First-principles data

crystal	symmetry	system	lab value	functional	remark	result
MgSiO3	R-3c	-	-	PBE	-	mh* (harmonic average over directions) 2.764 m0
monoclinic AgTiF6	#5	-	-	r²SCAN+U	-	crystallographic density Dx 3.77 g/cm³; D(EF) 0.05 per eV per atom
orthorhombic SrPd2As2	#69	-	-	PBEsol	-	K0 93 GPa
monoclinic KCu3S2	#12	-	density = 4.46 g/cm³ (CsAg3S2 type, X-ray density, X-ray diffraction)	r2SCAN	-	crystallographic density Dx 4.58 g/cm³; signed distance to the hull of all other phases (positive above) 23 meV per atom; cohesive energy Ec 3.65 eV/atom
triclinic TaCuAl10	#2	neutral Al vacancy (V_Al) (next to 10 Al, 1 Cu and 1 Ta), 36-atom simulation cell, with respect to the elemental phases	-	PBE	doubtful: it includes the strain energy of another functional's geometry	formation energy E_f 0.5 eV
rhombohedral NaTi2(AsO4)3	#167	-	-	r2SCAN	-	theoretical energy band gap 3.0 eV
Pb2BrCl3	Pmn21	-	-	r²SCAN+rVV10	-	crystallographic density Dx 6.05 g/cm³; signed distance to the hull of all other phases (positive above) 26 meV per atom; cohesive energy Ec 3.28 eV/atom
monoclinic rhodium vanadate	#4	-	-	r²SCAN+rVV10	-	crystallographic density Dx 6.02 g/cm³; signed distance to the hull of all other phases (positive above) -49 meV per atom; cohesive energy Ec 5.59 eV/atom
trigonal TaHfC2	#164	-	-	r2SCAN	-	lowest optical phonon frequency at Γ (imaginary shown as negative) 49.08 cm^-1; basal-plane ρe-ph at 300 K 39.87 μΩ·cm; ρph(300 K) along c 27.95 μΩ·cm; λe-ph 0.792; electron mean free path λ (300 K) 4.024 nm
tetragonal Ga2BAs2Sb	#119	-	-	MACE-MPA-0 (machine-learned potential)	-	lowest optical phonon frequency at Γ (imaginary shown as negative) 56.89 cm^-1
hexagonal rhodium monoboride	#194	-	-	PBE	-	V/N 10 Å^3/atom
tetragonal IrHg2	#123	-	-	PBEsol	-	ΔEf 0.2 eV/atom
B3 aluminum antimonide	-	-	-	PBEsol	-	maximum zone-centre phonon frequency ω_max of the modelled cell 335.8 cm^-1
GdCu2I4Br	I4/m	-	-	r2SCAN	-	V/N 34 Å^3/atom
monoclinic MgZn5O6	#8	uniaxial strain ε = -1% along [100]	-	rigid-ion Morse (force field)	-	ΔE vs. the undeformed cell 0.341 meV per atom; uniaxial stress σ (positive in tension) -0.929 GPa
rock-salt barium oxide	-	-	density = 5.992 g/cm³, a = 5.524 Å	PBEsol	-	crystallographic density Dx 6.011 g/cm³; average nearest-neighbor distance ⟨dNN⟩ 2.767 Å; cell parameter a 5.534 Å; mean distance between the oxygen site and the 6 closest atoms 2.767 Å
trigonal Zr3PdPt2Sn3	#156	-	-	HSE06	-	theoretical direct gap Eg^dir 1.77 eV
Lu12Pd7	Im-3	-	-	r2SCAN	-	V/N 23 Å^3/atom
orthorhombic RbBrCl2	#62	-	-	r²SCAN+rVV10	-	K0 15 GPa
rhombohedral Co2Ge3S3	#148	-	-	PBE	-	V/N 17 Å^3/atom
cubic PaRhPb	#216	-	-	PBEsol, Reuss's bound at 300 K	-	bulk modulus in the Reuss approximation at 300 K calculated with the PBEsol functional 123.5 GPa
trigonal MgBe2N2	#164	uniaxial strain ε = +1% along [0001]	-	GW (G0W0 from PBE)	-	theoretical smallest direct gap 6.520 eV
monoclinic Sc3Ti2N5	#12	-	-	r²SCAN, for the best-conducting or the mean polarisation	-	lowest plasmon energy (best-conducting or mean polarization) 1.86 eV
cubic LiCu3HfSe4	#215	-	-	r2SCAN	-	crystallographic density Dx 5.90 g/cm³; signed distance to the hull of all other phases (positive above) 23 meV per atom; cohesive energy Ec 4.13 eV/atom
monoclinic LaH(CN2)	#11	-	-	r2SCAN	-	theoretical direct gap Eg^dir 3.53 eV
trigonal In2GaP3	#156	-	-	HSE06@PBE	-	theoretical energy band gap 1.5 eV
trigonal YCuAsI	#164	-	-	HSE06	-	ΔEf -1.2 eV/atom
AlBN2	P-4m2	-	-	GW (G0W0 from PBE)	-	theoretical energy band gap 4.5 eV
orthorhombic RbAuTe	#51	-	-	r2SCAN	-	theoretical energy band gap 1.6 eV
cubic Cs2LuInF6	#225	-	-	r2SCAN	-	ΔEf -3.3 eV/atom
tetragonal Na2Pb5Sn	#123	-	-	PBEsol with the coupling to phonons	-	electronic specific heat coefficient γ 22.06 mJ/(mol K²)
orthorhombic CsNiCrF6	#74	-	-	r²SCAN+U	-	theoretical energy band gap 3.6 eV